Simulation summary

When trigonal GaBP$_{2}$ (#156) is calculated with PBE0, the computed minimum vertical band gap is 2.557 eV.
When powellite (calcium molybdate) is calculated with PBEsol, the unit-cell edge length a is 5.210 Å, the lattice constant c is 11.31 Å, the crystallographic density D$_{x}$ is 4.329 g/cm^3, the average distance from each atom to its closest neighbor is 1.887 Å and the avg. distance from Mo to its 4 NNs is 1.780 Å. When it is measured, a = 5.226, c = 11.43 Å (scheelite, 298 K, X-ray diffraction) and the density is 4.23 g/cm³ (powellite).
We ran r²SCAN on hexagonal SnZrLi (#194) and found that its crystallographic density D$_{x}$ is 6.16 g/cm^3, its energy relative to competing phases is 26 meV/atom, its cohesive energy is 4.03 eV/atom and its DOS at the Fermi level is 0.38 per eV per atom.
We ran r²SCAN on tetragonal molybdenum iron boride (Mo$_{2}$FeB$_{2}$) (#127) and found that its largest site-resolved magnetic moment is 2.55 Bohr magnetons, its magnetisation μ$_{0M}$ is 0.00 T, its unsigned degree of spin polarisation at E$_{F}$ is 0.0 % and its energy gain of the FM state over the most stable alternative spin configuration is -88 meV per magnetic atom.